DFT results

compound  symmetry  case  method  remark  result
Cd2HgZnTe4  Pmm2  -  r²SCAN  -  lowest optical phonon frequency at Γ (imaginary shown as negative) 22.83 cm⁻¹
hexagonal Bi2SnZr6  P-62m  -  r²SCAN  -  total DOS at the Fermi energy calculated with SOC 0.28 per eV per atom
a-Ba0.5Ge0.5O1.09N0.27 on GaN  -  -  dielectric-dependent PBE0  a learned potential made the glass  theoretical gate dielectric bandgap 4.775 eV
monoclinic CrFeY2O6  P21/c  at 600 K  r2SCAN+U  -  lattice thermal conductivity along the a axis within a single 100 nm grain 2.7 W/(m K); b-axis lattice thermal conductivity of a single 100 nm grain 2.7 W/(m K); κL ∥ c (within one 100 nm grain) 2.8 W/(m K)
trigonal Os2SrO6  P-31m  -  OFR2  -  V/N 13.9 Å³ per atom
Mo3Mn2Ru4Zn2Al  I4/mmm  -  r²SCAN  -  formation enthalpy -0.12 eV atom⁻¹
Ta2NbMo3  I4/mmm  -0.75% biaxial strain in the (001) plane  r²SCAN  -  ε⊥ (normal to the (001) plane) 0.604 %
(In2O3)0.279(ZnO)0.529(Ga2O3)0.191 glass  -  -  r2SCAN+rVV10  a learned potential made the glass; this method failed its lab check; its conductivities tend to be low  κAF(300 K) 0.782 W/(m K); thermal diffusivity a (T = 300 K) 0.302 mm²/s